Rb4SnO4 [P-1] (at 300 K) was studied in r²SCAN, where its phonon frequency below which 50% of the heat is carried equals 29 cm⁻¹ and its phonon frequency below which 90% of the heat is carried equals 113 cm⁻¹.
CaGeO7SiZr [P1] ((001) in-plane biaxial strain of -0.8%) was studied in HSE, where its lattice parameter a equals 4.749 Å, its b-axis length equals 5.549 Å, its unit cell dimension c equals 5.621 Å, its density equals 4.038 g cm⁻³, its mean nearest-neighbor separation equals 1.762 Å and its smallest first-neighbour distance of calcium equals 2.277 Å.
BaFS2Sc [P4/mmm] was studied in r²SCAN, where its F-site Vzz equals 5.43 ×10²¹ V/m² and its EFG asymmetry parameter η at the F site equals 0.00.
Ba4Ca2NdAgHf8O24 [Pm] was studied in r²SCAN, where its density equals 8.10 g cm⁻³ and its decomposition energy ΔEd (compound minus competing phases) equals 53 meV/atom.
CrMg2S8Sc3 [R-3m] was studied in r²SCAN, where its calculated minimum direct band gap equals 2.11 eV.
Within r²SCAN, V3SiB4 [Pmmm] is found to have an enthalpy of formation of -0.7 eV/atom.
GeIr3Sc2 [R-3m] was studied in r²SCAN, where its magnitude of CQ(Ge) equals 36.3 MHz and its highest-frequency Ge NQR line equals 6.05 MHz.
Within r²SCAN, L21 Au2InTm is found to have a bulk modulus B0 of 108 GPa.